Simulation summary

| Crystal | Space group | Theory | Result |
|---|---|---|---|
| TiSn2S2Te2Se2 | C2/m | rev-vdW-DF2 | unit cell volume 468.8 Å³; number of atoms in the cell 18 |
| rhombohedral nickelous oxide (NiO) | R-3m, rhombohedral | PBEsol+U | unit cell volume (hexagonal axes, 6 atoms) 54.47 Å³; volume per atom 9.079 Å³ |
| monoclinic SrMoON2 | P2_1/c, monoclinic | r²SCAN | unit cell volume 527.2 Å³; number of atoms in the cell 40 |
| rhombohedral B2Al5As4Sb3 | R3m, rhombohedral | N12 | unit cell volume (hexagonal axes) 926.3 Å³; number of atoms in the cell 42; volume per atom 22.06 Å³ |
| monoclinic VSi2O6 | C2/c, monoclinic | r2SCAN+U | unit cell volume (Z = 4) 409.0 Å³ |
| Ra2MgF6 | I4/mmm | r²SCAN | unit cell volume (18 atoms) 283.7 Å³; volume per atom 15.76 Å³ |
| zinc-blende SnGe | - | LDA | unit cell volume (8 atoms) 225.2 Å³; volume per atom 28.15 Å³ |
| AgP2BiSe6 | P21 | PET-OMat-S (machine-learned potential) | unit cell volume (20 atoms) 589.5 Å³; volume per atom 29.48 Å³ |